First-principles data

r²SCAN predicts that Ag16Mg8Ge7SiO32 (I-4) has a total magnetic moment of 0.00 μB per formula unit. r2SCAN+U predicts that triclinic Cu3Fe4V6O24 (P1, no. 1) has a total magnetic moment of 1.00 μB per formula unit. r2SCAN+rVV10 gives tetragonal MnCu3As (P4/nmm, no. 129) a total magnetic moment of 0.00 μB per formula unit. r²SCAN predicts that orthorhombic Cs2RbAu7 (Cmmm, no. 65) has a total magnetic moment of 0.00 μB per formula unit. r2SCAN-L predicts that inverse Heusler Co2NiGa (remark: another spin order may be lower) has a total magnetic moment of 3.21 μB per formula unit. r²SCAN predicts that Hf2ZrVO8 (Cmmm) (remark: another spin order may be lower) has a total magnetic moment of 1.00 μB per formula unit. optB86b-vdW gives tetragonal SrMnPdAs2 (I-4m2, no. 119) (remark: other calculations of this phase find no net moment) a total magnetic moment of 3.29 μB per formula unit. r2SCAN+rVV10 gives Bi2Ti4O11 (C2/c) a total magnetic moment of 0.00 μB per formula unit. BLYP gives tetragonal Pd2Pt3Ni2 (I4mm, no. 107) (remark: another spin order may be lower) a total magnetic moment of 1.84 μB per formula unit. r2SCAN+rVV10 predicts that rhombohedral La2FeSi (R3m, no. 160) has a total magnetic moment of 0.00 μB per formula unit. r2SCAN+rVV10 gives tetragonal Na2Be4SiP2 (I4/mmm, no. 139) a total magnetic moment of 0.00 μB per formula unit. r2SCAN+rVV10 gives tetragonal Ba2CdTe2Cl2 (P-4m2, no. 115) a total magnetic moment of 0.00 μB per formula unit. HSE gives LaScO3 (R-3c) a total magnetic moment of 0.00 μB per formula unit. r2SCAN+U gives triclinic KTi2F6 (P-1, no. 2) (remark: the magnetic order is undecided) a total magnetic moment of 3.00 μB per formula unit. PBE+D3(BJ) gives Ta3VTe8 (P3m1) (remark: another spin order may be lower) a total magnetic moment of 0.72 μB per formula unit. r²SCAN gives rhombohedral AmAs (R-3m, no. 166) (remark: not the ground state) a total magnetic moment of 0.00 μB per formula unit. r2SCAN+D4 predicts that (H5O2)(Cl2)Cl (P2/m) has a total magnetic moment of 0.00 μB per formula unit. r2SCAN+rVV10 predicts that tetragonal BiOSe (I4/mmm, no. 139) has a total magnetic moment of 0.00 μB per formula unit. r2SCAN+rVV10 predicts that CsTaO3 (P21/c) has a total magnetic moment of 0.00 μB per formula unit. r²SCAN predicts that SrCa2WO6 (R3) has a total magnetic moment of 0.00 μB per formula unit. rSCAN predicts that tetragonal Ti2FeIr (P4/mmm, no. 123) has a total magnetic moment of 0.76 μB per formula unit. r²SCAN predicts that orthorhombic BaSiO3 (Pnma, no. 62) has a total magnetic moment of 0.00 μB per formula unit. r²SCAN gives monoclinic La3InO6 (P2_1/c, no. 14) a total magnetic moment of 0.00 μB per formula unit. r2SCAN+D3(BJ) predicts that monoclinic TaV2SnS8 (P2/m, no. 10) (remark: another spin order may be lower) has a total magnetic moment of 2.98 μB per formula unit. r2SCAN+U predicts that rhombohedral RbTl2PuI6 (R3, no. 146) has a total magnetic moment of 5.0 μB per formula unit. GGA-PBEsol predicts that γ′-Ni3Al (Pm-3m, no. 221) has a total magnetic moment of 0.72 μB per formula unit. r2SCAN+D4 gives trigonal AgScP2S6 (P-31c, no. 163) a total magnetic moment of 0.00 μB per formula unit. vdW-DF-cx predicts that cubic FeV2O4 (Fd-3m, no. 227) has a total magnetic moment of 0.00 μB per formula unit. r2SCAN+U predicts that cubic Cs2RbWF6 (Fm-3m, no. 225) has a total magnetic moment of 3.0 μB per formula unit. r²SCAN predicts that tetragonal TaMnIr2 (P4/mmm, no. 123) has a total magnetic moment of 0.00 μB per formula unit. r²SCAN predicts that monoclinic Li5CuSi3O9 (P2_1, no. 4) has a total magnetic moment of 0.00 μB per formula unit. r²SCAN gives orthorhombic LaMnGe2 (Cmcm, no. 63) a total magnetic moment of 0.00 μB per formula unit.